{"formula": "orthorhombic lanthanum gallium oxide", "xc": "r2SCAN", "unit cell volume (Z = 4) [Å³]": 236.4}
{"formula": "HfZr5C3O2", "sg": "Cm", "xc": "PBEsol", "unit cell volume [Å³]": 293.7, "number of formula units Z": 2}
{"formula": "Rh4Pt3Zn", "sg": "C2/m", "xc": "r2SCAN", "unit cell volume [Å³]": 228.2, "number of formula units Z": 2, "volume per atom [Å³]": 14.26}
{"formula": "wurtzite ZnSe", "sg": "P63mc", "xc": "r2SCAN+rVV10", "unit cell volume [Å³]": 89.97, "number of atoms in the cell": 4}
{"formula": "Sr24Hf6O35Te", "sg": "P1", "xc": "r2SCAN", "unit cell volume (Z = 1) [Å³]": 1072}
{"formula": "BaSrSc2S6", "sg": "Cm", "xc": "r2SCAN", "unit cell volume [Å³]": 520.6, "number of atoms in the cell": 20}
{"formula": "TlPdF3", "sg": "Pm-3m", "xc": "r2SCAN", "unit cell volume (5 atoms) [Å³]": 78.04}
{"formula": "D88 Zr5Si3", "xc": "PBEsol", "unit cell volume (16 atoms) [Å³]": 300.3}
{"formula": "NaMgBi", "sg": "P-62m", "xc": "r2SCAN", "unit cell volume [Å³]": 248.2, "number of atoms in the cell": 9, "volume per atom [Å³]": 27.58}
{"formula": "WMo2O8", "sg": "P-3m1", "xc": "rev-vdW-DF2", "unit cell volume (Z = 1) [Å³]": 171.3}
{"formula": "Rh4Ni", "sg": "Immm", "xc": "r2SCAN", "unit cell volume (10 atoms) [Å³]": 131.4}
{"formula": "CaMgIn4O8", "sg": "Pm", "xc": "PBEsol+D3(BJ)", "remark": "doubtful: it relaxed to a cell whose proportions differ from the given one's by over 8%", "unit cell volume [Å³]": 189.1, "number of formula units Z": 1}
{"formula": "Ni3Sb4", "sg": "C2/m", "xc": "PBEsol", "unit cell volume (Z = 2) [Å³]": 255.1}
{"formula": "LaMg4Pd2Pt2", "sg": "I4/mmm", "xc": "PBEsol", "unit cell volume (18 atoms) [Å³]": 332.6}
{"formula": "BiMnO3", "sg": "R3c", "xc": "PET-OMat-S (machine-learned potential)", "unit cell volume (hexagonal axes, 30 atoms) [Å³]": 387.4}
{"formula": "HfTiS4", "sg": "P-4m2", "xc": "PBE", "unit cell volume [Å³]": 117.0, "number of formula units Z": 1}
{"formula": "TiVGaAl", "sg": "Pmmm", "xc": "r2SCAN", "unit cell volume [Å³]": 58.97, "number of formula units Z": 1}
{"formula": "SbGaAs2", "sg": "Pm", "xc": "PBEsol", "unit cell volume [Å³]": 428.5, "number of formula units Z": 4, "volume per atom [Å³]": 26.78}
{"formula": "Am2CoAl4Ge2", "sg": "I4/mmm", "xc": "r2SCAN", "unit cell volume (18 atoms) [Å³]": 341.3}
{"formula": "Mg4Sn3GeSb8", "sg": "P1", "xc": "PBEsol", "unit cell volume [Å³]": 536.6, "number of atoms in the cell": 16}
{"formula": "CaLa3Pt8", "sg": "R3m", "xc": "r2SCAN", "unit cell volume (hexagonal axes, 36 atoms) [Å³]": 707.0}
{"formula": "Sr2AgO2I", "sg": "R-3m", "xc": "SCAN", "unit cell volume (hexagonal axes, 18 atoms) [Å³]": 445.7}
{"formula": "Hg4S3Se", "sg": "Pm", "xc": "PET-MAD-S 1.6 (machine-learned potential)", "unit cell volume [Å³]": 216.3, "number of atoms in the cell": 8, "volume per atom [Å³]": 27.04}
{"formula": "CdCN2", "sg": "C2/m", "xc": "SCAN+rVV10", "unit cell volume (Z = 2) [Å³]": 104.5, "volume per atom [Å³]": 13.07}